Calculated properties

| crystal | symmetry | case | functional | remark | result |
|---|---|---|---|---|---|
| orthorhombic perovskite TmFeO₃ | - | - | r2SCAN+U | - | average electron effective mass 3.80 m_e |
| Al₃B₅N₅As₃ | #156 | - | PET-OMAD-S (machine-learned potential) | - | average volume per atom 10.6 Å^3/atom |
| YZr₂N₃ | #139 | - | r2SCAN meta-GGA | - | ρ 6.78 g/cm3; E_compound − E_competing phases 46 meV/atom; electronic density of states at the Fermi level N(EF) 0.25 per eV per atom |
| K₂NaGaO₃ | #67 | - | r2SCAN meta-GGA | - | second-order elastic constant C44 27.5 GPa; second-order elastic constant C55 47.2 GPa; second-order elastic constant C66 25.2 GPa |
| WCrB₂ | #109 | - | r2SCAN meta-GGA | - | net magnetization 0.00 μB/atom |
| Sb₄AsTe₇ | #164 | - | r2SCAN+rVV10 | - | unscreened Drude plasma energy 2.13 eV; lowest principal unscreened plasma frequency 1.46 eV; lowest plasmon energy 16.89 eV; localised surface plasmon Q factor (−ε1/ε2) for 633 nm light 0.38; percentage of solar radiation absorbed by an opaque slab 28 %; T_vis of a 10 nm film 9 % |
| inverse spinel MgIn₂S₄ | #74 | carriers: holes | a thermal average over PBEsol's bands (fitted to HSE06's, with spin-orbit coupling) | not converged | conductivity effective mass of holes from the HSE06 band structure 1.664 m_e |
| CuMnS₂ | #51 | - | r2SCAN meta-GGA | - | Cu 3d PDOS per atom integrated over occupied states 9.6; centre of gravity of the occupied Cu 3d states with respect to the Fermi energy -2.44 eV; Mn 3d PDOS per atom integrated over occupied states 5.2; centre of gravity of the occupied Mn 3d states with respect to the Fermi energy -3.58 eV; S 3p PDOS per atom integrated over occupied states 4.9; centre of gravity of the occupied S 3p states with respect to the Fermi energy -3.83 eV |